Computed values

TlTi₂(PO₄)₃ (R-3c) was studied in r2SCAN, where its energy above hull equals 0.0 meV/atom, its cohesive energy equals 5.75 eV/atom, its density equals 4.09 g/cm³ and its formation energy with spin-orbit coupling equals -2.648 eV/atom.
Within r²SCAN with HSE06 band edges, nitrogen-site oxygen in Ba₂VN₃ (Cmce) (8f site at (0, 0.1, 0.37), most favorable growth conditions for the defect) (remark: further charges may be stable) is found to have a formation energy with Fermi level at valence band top (charge +1) of -1.78 eV and a formation energy with Fermi level at valence band top (charge 0) of 0.54 eV.